DFT results

Within r2SCAN meta-GGA, LaRhAlSi (space group #63) is found to have a mass density of 6.15 g/cm^3, a cohesive energy Ec of 5.34 eV atom⁻¹ and a density of states at the Fermi energy of 0.587 per eV per atom.

KCuSe (space group P63/mmc) was studied in r²SCAN+rVV10, where its mass density equals 4.27 g/cm^3, its formation energy with respect to competing phases equals 11 meV per atom and its cohesive energy Ec equals 3.39 eV atom⁻¹.

Within vdW-DF-cx, tungsten dioxydiiodide (space group #139) is found to have a mass density of 6.41 g/cm^3, a formation energy with respect to competing phases of -37 meV per atom and a density of states at the Fermi energy of 0.21 per eV per atom. In experiments on WO2I2 (monoclinic), the density is 6.39 g/cm³ (298 K).

A film with its surfaces parallel to the (110) planes of WGeSi (ca. 14 Å thick, outermost germanium exchanged for titanium) was studied in DFT (PBE), where its calculated band gap equals 0.0 eV.

copper dialuminide (space group #164) was studied in PET-OMat-S (machine-learned potential), where its enthalpy of formation equals -0.1 eV atom⁻¹. In experiments on CuAl2 (θ, I4/mcm), the formation enthalpy is -40.2 kJ/mol.

TiWCuNi (space group #216) was studied in EAM (force field) (remark: doubtful: the cell is unstable against strain in DFT), where its B0 equals 178 GPa.

cobalt ditelluride (space group #12) was studied in r²SCAN+rVV10, where its largest site-resolved magnetic moment equals 0.64 μ_B, its saturation magnetisation μ_0M_s equals 0.00 T, its Fermi-level spin polarization magnitude equals 0.0 % and its energy of the lowest non-ferromagnetic order relative to the ferromagnetic state equals -7 meV per magnetic atom.

Within r²SCAN+D4, B2SeS (space group #164) is found to have a volume per atom of 15 Å3/atom.

Within r²SCAN+U+rVV10, Rb2CrF4 (space group #14) is found to have a calculated direct band gap of 2.98 eV.

Within r2SCAN meta-GGA, YNi3B2 (space group #191) (without spin polarization) is found to have a mass density of 7.19 g/cm^3, a cohesive energy Ec of 5.53 eV atom⁻¹ and a density of states at the Fermi energy of 0.62 per eV per atom.

Within DFT-LDA, Co5Pt3Ni2 (space group #10) is found to have a calculated band gap of 0.0 eV.

Within r2SCAN meta-GGA, rhombohedral germanium telluride is found to have a calculated band gap of 0.6 eV. Experiment gives it an optical gap of 0.8 eV (crystalline, approximate absorption edge, probably Burstein-shifted above the true gap).

TlLu(SO4)2 (space group #12) was studied in r²SCAN+rVV10, where its net magnetization equals 0.0 μB/atom.

A 2D sheet of GeBi2Te4 (space group #166) (1 monolayer) was studied in r²SCAN+rVV10, where its surface electron affinity equals 4.1 eV.

Mg2OsH6 (space group #148) was studied in r2SCAN meta-GGA, where its net magnetization equals 0.0 μB/atom.

Within r2SCAN meta-GGA, SnO2 (space group Cc) is found to have a mass density of 3.740 g/cm^3, an average nearest-neighbor distance of 1.940 Å, a unit cell dimension a of 5.668 Å, a b-axis length of 9.971 Å, a length of lattice vector c of 9.475 Å and a β angle of the conventional unit cell of 90.88 degrees. Measurements on SnO2 (P42/mnm) find a density of 6.95 g/cm³ (298 K).